DFT results

Within PBEsol+DMFT, orthorhombic Br3 H3 Ti2 (Amm2, no. 38) is found to have a Sommerfeld coefficient γ of 30.320 mJ/(mol K²).
Within PBEsol+DMFT, orthorhombic W2RuPt intermetallic (Pmmm, no. 47) is found to have a Sommerfeld coefficient γ of 5.040 mJ/(mol K²).
Within PBEsol+DMFT, monoclinic Fe5Ni intermetallic (C2/m, no. 12) (remark: not the ground state) is found to have a Sommerfeld coefficient γ of 45.480 mJ/(mol K²).
cubic Cr4 Ga1 Se4 Te4 (F-43m, no. 216) was studied in PBEsol+DMFT, where its Sommerfeld coefficient γ equals 90.74 mJ/(mol K²).
Within PBEsol+DMFT, tetragonal Nb2Fe2In intermetallic (P4/mbm, no. 127) is found to have a Sommerfeld coefficient γ of 14.800 mJ/(mol K²).
Within PBEsol+DMFT, tetragonal VNi3Se4 (vanadium nickel selenide) (P-42m, no. 111) (under biaxial strain of -1% in the (001) plane) is found to have a Sommerfeld coefficient γ of 40.904 mJ/(mol K²).
tetragonal Hf2MoCu intermetallic (P4/mmm, no. 123) was studied in PBEsol+DMFT, where its Sommerfeld coefficient γ equals 8.604 mJ/(mol K²).
tetragonal Mn5C3 (manganese carbide) (I4/mcm, no. 140) (with the lattice vectors of Mn5B3) was studied in PBEsol+DMFT, where its Sommerfeld coefficient γ equals 82.64 mJ/(mol K²).
Within PBEsol+DMFT, hexagonal Nb6CuAs2 (niobium copper arsenide) (P-62m, no. 189) is found to have a Sommerfeld coefficient γ of 24.147 mJ/(mol K²).
rhombohedral ZrTiAs2 (zirconium titanium arsenide) (R3m, no. 160) was studied in PBEsol+DMFT, where its Sommerfeld coefficient γ equals 2.992 mJ/(mol K²).
Within PBEsol+DMFT, hexagonal ZrTiSi (zirconium titanium silicide) (P-62m, no. 189) is found to have a Sommerfeld coefficient γ of 4.536 mJ/(mol K²).
Within PBEsol+DMFT, hexagonal VS (vanadium sulfide) (P-6m2, no. 187) is found to have a Sommerfeld coefficient γ of 5.002 mJ/(mol K²).